Simulation summary

[r2SCAN] Sc2SnSe (R-3m): unit cell volume (hexagonal axes) = 276.0 Å³, number of formula units Z = 3
[GFN1-xTB (tight binding)] Sn3Si5 (P-43m): cell volume = 204.7 Å³, number of atoms in the cell = 8
[r2SCAN] Y7Ag3 (P63mc): unit-cell volume (Z = 2) = 575.6 Å³
[r²SCAN+rVV10] SnGeSe2 (Pmc21): volume of the conventional unit cell = 202.5 Å³, number of formula units Z = 2, volume per atom = 25.31 Å³
[PBEsol] CdZn7O8 (P3m1): unit-cell volume (16 atoms) = 197.5 Å³, volume per atom = 12.34 Å³
[PET-OMat-S (machine-learned potential)] Mo2Ti3Hf2N7 (R3m): conventional cell volume (hexagonal axes) = 433.9 Å³, number of formula units Z = 3
[GFN1-xTB (tight binding)] In3BP4 (R3m): unit-cell volume (hexagonal axes, Z = 3) = 555.1 Å³
[vdW-DF2] hexagonal InGaO3: unit cell volume = 126.1 Å³, number of formula units Z = 2
[r2SCAN] LiMnAl2 (Fm-3m): unit-cell volume = 229.0 Å³, number of atoms in the cell = 16
[PBEsol] D022 TaAl3: unit-cell volume = 124.8 Å³, number of atoms in the cell = 8, volume per atom = 15.60 Å³
[r²SCAN+U] γ-Fe2WO6: unit cell volume = 388.8 Å³, number of formula units Z = 4
[GFN1-xTB (tight binding)] PbSi5N8 (R-3m): unit cell volume (hexagonal axes) = 409.6 Å³, number of formula units Z = 3